Crystal	Symmetry	Method	Spin moment of Cr [μB]	Spin moment of Pt [μB]	expt.
L12 CrPt3	Pm-3m	B3LYP	3.36	0.23	ordered moment = 2.22 μB (for Cr, 300 K, ordered alloy), ordered moment = 0.27 μB (Cu3Au (L1_2) type, for Pt, 298 K, antiparallel to Cr moment, neutron diffraction)